DFT results

[r2SCAN+rVV10 shifted to the HSE06 gap] AgNH3Br (P2_1/m): RI at 589 nm (along b) = 1.93, refractive index (589 nm, 6° from c) = 1.94, principal refractive index at 589 nm (axis close to the bc-plane normal) = 1.97
[r2SCAN shifted to the HSE06 gap+SOC] defect chalcopyrite HgGa2Te4 (I-4): refractive index perpendicular to the c axis at 589 nm = 3.87, refractive index nc at 589 nm = 3.96
[r2SCAN+U shifted to the HSE06 gap] CoMnCrO4 (P4122): refractive index perpendicular to the c axis at 589 nm = 2.52, refractive index nc at 589 nm = 2.21
[r2SCAN shifted to the HSE06 gap] InAuGeS3 (Cmcm): refractive index along the a axis at 589 nm = 3.59, RI at 589 nm (along b) = 3.84, refractive index nc at 589 nm = 4.18
[r2SCAN+rVV10 shifted to the HSE06 gap] K2NaGaP2 (Ibam): refractive index along the a axis at 589 nm = 2.81, RI at 589 nm (along b) = 2.76, refractive index nc at 589 nm = 2.93
[r2SCAN+rVV10 shifted to the HSE06 gap] Sr2OSe (P4/nmm): refractive index perpendicular to the c axis at 589 nm = 2.16, refractive index nc at 589 nm = 2.10
[r2SCAN+rVV10 shifted to the HSE06 gap] Rb4Ce3YS8 (R-3m): refractive index perpendicular to the c axis at 589 nm = 2.08, refractive index nc at 589 nm = 1.98
[r2SCAN+rVV10 shifted to the HSE06 gap] FrSeO2Cl (P2_1/m): refractive index (589 nm, 3° from c) = 1.73, RI at 589 nm (along b) = 1.86, principal refractive index at 589 nm (axis close to the bc-plane normal) = 2.34
[r2SCAN+U+rVV10 shifted to the HSE06 gap] molysite (FeCl3) (R-3): refractive index perpendicular to the c axis at 589 nm = 2.28, refractive index nc at 589 nm = 2.14
[r2SCAN shifted to the HSE06 gap] SrAg3F6 (Cmmm): refractive index along the a axis at 589 nm = 1.28, RI at 589 nm (along b) = 1.88, refractive index nc at 589 nm = 1.12
[r2SCAN shifted to the HSE06 gap] FeMgRb2H6 (P-3m1): refractive index perpendicular to the c axis at 589 nm = 1.71, refractive index nc at 589 nm = 1.80
[r2SCAN shifted to the HSE06 gap+SOC] CsBiHgCl6 (P312): refractive index perpendicular to the c axis at 589 nm = 1.91, refractive index nc at 589 nm = 1.88
[r2SCAN+U shifted to the HSE06 gap] FeCuLa2O6 (R-3): refractive index perpendicular to the c axis at 589 nm = 3.91, refractive index nc at 589 nm = 4.57
[r2SCAN+rVV10 shifted to the HSE06 gap] Ba2LiAsO (P2_1/m): RI at 589 nm (along b) = 2.51, principal refractive index at 589 nm (axis close to the bc-plane normal) = 2.78, refractive index (589 nm, 8° from c) = 2.97
[r2SCAN+rVV10 shifted to the HSE06 gap] Ag2SrTe2 (P-3m1): refractive index perpendicular to the c axis at 589 nm = 3.12, refractive index nc at 589 nm = 3.19
[r2SCAN shifted to the HSE06 gap] ThB2O5 (C2/c): refractive index (589 nm, 34° from c) = 1.72, RI at 589 nm (along b) = 1.73, index of refraction at 22° to the a-axis for a wavelength of 589 nm = 1.78 [experimental value: ThB2O5 (phase not stated): refractive index = 1.823 (at 589 nm, greatest principal value)]
[r2SCAN+rVV10 shifted to the HSE06 gap] C8H16BaN4O9S2 (P-1): n(589 nm) at 50° from the b axis = 1.57, index of refraction at 35° to the a-axis for a wavelength of 589 nm = 1.95, refractive index (589 nm, 17° from c) = 1.98
[r2SCAN+U shifted to the HSE06 gap] Mn7SiO12 (I41/acd): refractive index perpendicular to the c axis at 589 nm = 2.35, refractive index nc at 589 nm = 2.67
[r2SCAN shifted to the HSE06 gap] SnCdP14 (Pnma): refractive index along the a axis at 589 nm = 3.20, RI at 589 nm (along b) = 3.72, refractive index nc at 589 nm = 3.45
[r2SCAN+rVV10 shifted to the HSE06 gap] MgSbO2Cl (P2_1/m): index of refraction at 26° to the a-axis for a wavelength of 589 nm = 2.00, RI at 589 nm (along b) = 2.10, refractive index (589 nm, 16° from c) = 2.12
[r2SCAN shifted to the HSE06 gap] CsScH2As2O8 (P21/c): refractive index (589 nm, 25° from c) = 1.70, RI at 589 nm (along b) = 1.70, index of refraction at 31° to the a-axis for a wavelength of 589 nm = 1.72
[r2SCAN shifted to the HSE06 gap] Ca2Mg(AsO4)2·2H2O (P21/c): refractive index (589 nm, 3° from c) = 1.68, RI at 589 nm (along b) = 1.70, principal refractive index at 589 nm (axis close to the bc-plane normal) = 1.72
[r2SCAN+rVV10 shifted to the HSE06 gap] FrBiCl14 (P1): refractive index (589 nm, 43° from c) = 1.70, index of refraction at 32° to the a-axis for a wavelength of 589 nm = 2.04, n(589 nm) at 23° from the b axis = 2.14
[r2SCAN+U shifted to the HSE06 gap] Mn2CaO4 (Pbcm): refractive index along the a axis at 589 nm = 2.19, RI at 589 nm (along b) = 2.28, refractive index nc at 589 nm = 2.28 [experimental value: refractive index = 2.42 (marokite, single crystal, at 589 nm, middle principal value, approximate value), refractive index = 2.07 (marokite, at 589 nm, least principal value)]